First-principles data

Ba2Rh4BiSb3 (space group P-4m2)
functional: r2SCAN
(ρλ)_max (worst transport axis): 67.5 ×10⁻¹⁶ Ω m²

F-43m ZnSe(110) on F-43m ZnS(110)
functional: r²SCAN+rVV10 with HSE06 band edges
barrier height for holes going from ZnSe to ZnS: 0.70 eV
barrier height for electrons going from ZnS to ZnSe: -0.36 eV

NiV5S8 (space group F-43m)
functional: r2SCAN
cohesive energy: 4.78 eV atom⁻¹

RuCr3V4 (space group Pmmm)
functional: r2SCAN
shear modulus G: 88.9 GPa
elastic modulus: 225 GPa
Poisson's ratio σ: 0.26
crystal density: 7.43 g/cm³
bulk modulus B: 158 GPa
elastic anisotropy (universal index): 0.60

Cu2SrGeSe4 (space group Ama2), interstitial hydrogen (H_i), growth conditions giving the lowest defect formation energy
functional: r²SCAN with HSE06 band edges
E_f(q = +1, EF = E_VBM): 1.03 eV
E_f(q = 0, EF = E_VBM): 2.37 eV
E_f(q = -1, EF = E_VBM): 2.76 eV

RhCo2ScB (space group P4/mmm)
functional: r²SCAN with spin–orbit coupling
local orbital moment on Co for spin quantisation along the a axis: 0.042 μ_B

Sn2CaS3 (space group I4/mmm)
functional: PET-OMAD-S (machine-learned potential)
elastic constant C44: 10.07 GPa
Poisson's ratio (Voigt–Reuss–Hill average): 0.313
longitudinal wave speed cL in a polycrystal: 4.554 km/s
shear sound speed (polycrystalline): 2.375 km/s
ΘD (elastic): 276.6 K

MoBaSbO6 (space group P312)
functional: r²SCAN+U
atomic volume: 15.7 Å³ per atom

RbCm2F8 (space group C2/m)
functional: HSE06
computed band gap in one spin channel: 7.86 eV

PuAc2Rb3Se6 (space group C2/m)
functional: r²SCAN+rVV10
me*[010]: 12 m_0
electron mass 5° off the a-axis: 42 m_0

SnGeSeTe (space group R3m), (11-20)-oriented surface, 8.4 Å thick
functional: r2SCAN
surface energy σ: 0.24 J m-2

NpCuNaSe3 (space group Cmcm)
functional: r²SCAN shifted to the HSE06 gap
index of refraction along a at a wavelength of 589 nm: 3.52
refractive index nb at 589 nm: 2.79
refractive index for 589 nm light polarised parallel to the c-axis: 3.53

RhBa (space group Pnma)
functional: r2SCAN
abs. cross section per particle volume (small sphere in water, 400–700 nm): 14 μm²/μm³
abs. cross section per particle volume (small sphere in water, 700–1350 nm): 4.1 μm²/μm³

GeO2 (space group Pa-3)
functional: LDA
lowest zone-centre optic mode frequency (negative when imaginary): 184.7 1/cm

Ga2Br3I3 (space group P-6), pressure: 3 GPa
functional: HSE06+D3(BJ)
computed Eg: 2.94 eV

YWMnSi2 (space group I-4m2)
functional: r2SCAN
mean imaginary part of the interband dielectric function from 800 to 2500 nm: 27

Sr6InCrB6O18 (space group R-3)
functional: r²SCAN+U
net magnetic moment μ: 0.09 μB per atom

Na7O6P (space group Cm)
functional: PBEsol
crystal density: 2.43 g/cm³

2D heterostructure MoSi2N4/MoSeS
functional: r²SCAN+rVV10 with HSE06 band edges
remark: this method failed a lab check: barrier for holes
barrier height for holes going from MoSeS to MoSi2N4: -0.307 eV

CsSm(CO3)2 (space group C2/c), interstitial Sm
functional: r²SCAN with HSE06 band edges
remark: further charges may be stable
emission linewidth at 300 K for hole capture by the +1 charge state: 0.91 eV

CuBi5S8 (space group C2), evaluated at temperature T = 300 K
functional: r2SCAN
phonon frequency below which 50% of the heat is carried for a grain size of 100 nm: 31 1/cm
phonon frequency below which 90% of the heat is carried for a grain size of 100 nm: 125 1/cm

a-Si0.66La0.34O1.83
functional: r²SCAN+rVV10
remark: a learned potential made the glass
harmonic heat capacity at 100 K: 0.209 kJ/(kg K)
harmonic heat capacity at 150 K: 0.306 kJ/(kg K)
harmonic heat capacity at 200 K: 0.382 kJ/(kg K)
harmonic heat capacity at 250 K: 0.443 kJ/(kg K)
harmonic heat capacity at 300 K: 0.493 kJ/(kg K)
harmonic heat capacity at 400 K: 0.565 kJ/(kg K)

TlLiBr2Cl2 (space group P2_1/m), superlattice period 2 + 2
functional: PET-OMat-S+D3(BJ) (machine-learned potential)
Hill shear modulus: 8.97 GPa
Young's modulus (Voigt–Reuss–Hill average): 23.08 GPa
Poisson's ratio (Voigt–Reuss–Hill average): 0.286

Ti6O (space group P-31m)
functional: SevenNet-l3i5 (machine-learned potential)
formation energy per atom: -0.85 eV atom⁻¹